Calculated properties

Calculations on BaSr8Ca2 (C2/m) with r²SCAN yield a volume of 56 Å³ per atom.
With r2SCAN+U, we obtain for Ba6Ni5O15 (R32) a bulk modulus of 109 GPa.
With HSE06, we obtain for HfLi2Rh2Sn2Ti (P-4m2) a computed band gap of 1.6 eV.
With Stillinger-Weber (force field), we obtain for Hg3Se2Te2Zn (R3m) a lowest optical phonon at the zone centre (negative if imaginary) of 29.27 cm⁻¹.
With r2SCAN with spin–orbit coupling, we obtain for CoNbRh (Ima2) an orbital moments (spins along b, Nb) of 0.002 μB, an orbital moments (spins along b, Co) of 0.052 μB, an orbital moments (spins along b, Rh) of 0.010 μB, an orbital moments (spins along c, Nb) of -0.004 μB and an orbital moments (spins along c, Co) of 0.043 μB.
With r²SCAN, we obtain for Gd3ScO6 (Cmc21) (at 600 K) a frequency below which heat is carried (50%) of 49 cm-1 and a frequency below which heat is carried (90%) of 186 cm-1.
With r2SCAN with spin–orbit coupling, we obtain for double perovskite AlCa2O6Ta a valence spin splitting of 0.00 meV, a valence spin splitting coefficient α of 0.00 eV Å, a conduction spin splitting of 0.00 meV and a conduction spin splitting coefficient α of 0.00 eV Å.
Calculations on C12H13NO8 (P-1) with r2SCAN+rVV10 yield an electrons per atom (filled shells, N 2p) of 3.9 and a band centre from the valence band top (filled shells, N 2p) of -6.82 eV.
Calculations on the (2 1 1) surface plane of AgS2Sc (I41/amd) with r²SCAN yield a surface energy of 0.5 J/m².
Calculations on the In(Ga)–Li(Ga) pair in β-gallia with HSE06 (remark: shallow levels aren't counted) yield a lowest stable charge of -2 e.
With HSE06, we obtain for Cl2Se2Th (C2/m) a computed layer band gap of 2.94 eV.
With r2SCAN+rVV10, we obtain for Cl2IPr (P21/m) (remark: 4f levels left out) an energy above hull of 0.0 meV/atom, a density of 4.87 g/cm³ and a formation energy with spin-orbit coupling of -2.393 eV/atom.
With r²SCAN, we obtain for Mo2OsTi8 (C2/m) a states at the Fermi level per eV per atom of its element (Ti 3d) of 0.99, a states at the Fermi level per eV per atom of its element (Mo 4d) of 0.52 and a states at the Fermi level per eV per atom of its element (Os 5d) of 0.18.
Calculations on R-3c Fe2O3(01-12) on P63/mmc CuAlO2(11-20) with r2SCAN+rVV10 yield a work of separation of 1.75 J/m², a shortest distance across of 1.78 Å and an interface dipole of 0.35 eV.
Calculations on orthorhombic SrZrO3(001)/ML WSe2 with r2SCAN+rVV10 (remark: an idealized interface; this method failed its lab check) yield an inverse interface capacitance with frozen ions of 8.5 m²/F and an added equivalent oxide thickness with frozen ions of 2.9 Å.
With r²SCAN, we obtain for La7Pt5 (C2/m) an elastic constant (C46) of 1.0 GPa.
Calculations on O8RbTaV2 (Pnma) with r²SCAN yield a field gradient Vzz (Rb) of 1.43 ×10²¹ V/m², a field gradient's asymmetry (Rb) of 0.86, a quadrupole coupling size (Rb) of 4.63 MHz, a highest NQR line (Rb) of 2.58 MHz, a field gradient Vzz (Ta) of -4.61 ×10²¹ V/m² and a field gradient's asymmetry (Ta) of 0.29.
With r2SCAN+rVV10, we obtain for C5H22B11NSn (P-1) a field gradient Vzz (N) of -2.17 ×10²¹ V/m², a field gradient's asymmetry (N) of 0.68, a quadrupole coupling size (N) of 1.07 MHz, a highest NQR line (N) of 0.987 MHz, a field gradient Vzz (Sn) of -17.3 ×10²¹ V/m² and a field gradient's asymmetry (Sn) of 0.05.
Calculations on the (1 1 0) surface plane of GeS4Sc5 (I4/m) (thickness t = 11.7 Å) with optB86b-vdW (remark: doubtful: it includes the strain energy of another functional's geometry) yield a surface energy of 1.1 J/m².
With r²SCAN, we obtain for NASICON-type O12P3RbSn2 an energy above hull of 0.0 meV/atom, a cohesive energy of 5.15 eV/atom, a density of 4.18 g/cm³ and a formation energy with spin-orbit coupling of -2.285 eV/atom. Measurements on it find a density of 4.187 g/cm³ (NASICON type, single crystal, 298 K, X-ray density, single-crystal X-ray diffraction).
Calculations on PtSi2Y3Zn3 (P-62m) with r²SCAN yield a resistivity times mean free path along worst axis of 26.2 ×10⁻¹⁶ Ω m².
Calculations on Cl(O) in caesium nitrite (P3121) with r2SCAN with HSE06 band edges (remark: further charges may be stable) yield a transition level above valence band (+1/0) of 0.80 eV and a transition level below conduction band (+1/0) of 3.50 eV.
Calculations on Al2CrIr2MnTi2 (P-4m2) with r²SCAN yield a largest spin moment within a sphere of 3.12 μB.
Calculations on In7Ga3Sn2 (P2/m) with r²SCAN yield an electrons per atom (filled shells, In 5s) of 1.3, a band centre from the Fermi level (filled shells, In 5s) of -4.75 eV, an electrons per atom (filled shells, In 5p) of 1.7, a band centre from the Fermi level (filled shells, In 5p) of -3.39 eV, an electrons per atom (filled shells, Ga 4s) of 1.2 and a band centre from the Fermi level (filled shells, Ga 4s) of -6.21 eV.